{"compound": "Sr2Pd6SiB", "space_group": "R-3m, #166", "method": "r²SCAN", "B quadrupolar coupling constant C_Q (absolute value) [MHz]": 0.123, "max. NQR freq. (B) [MHz]": 0.062}
{"compound": "VMoN2", "space_group": "P63/mmc, #194", "method": "r²SCAN", "Mo quadrupolar coupling constant C_Q (absolute value) [MHz]": 0.169, "max. NQR freq. (Mo) [MHz]": 0.046, "EFG V_zz (N) [×10²¹ V/m²]": 0.15, "η of the EFG at N": 0.56, "N quadrupolar coupling constant C_Q (absolute value) [MHz]": 0.076, "max. NQR freq. (N) [MHz]": 0.067}
{"compound": "CeYSeS", "space_group": "R3m, #160", "method": "r²SCAN", "S quadrupolar coupling constant C_Q (absolute value) [MHz]": 0.429, "max. NQR freq. (S) [MHz]": 0.215}
{"compound": "Lu2Co2Pb", "space_group": "Cmmm, #65", "method": "r²SCAN", "Co quadrupolar coupling constant C_Q (absolute value) [MHz]": 23.6, "max. NQR freq. (Co) [MHz]": 4.58, "EFG V_zz (Pb) [×10²¹ V/m²]": -32.4, "η of the EFG at Pb": 0.06}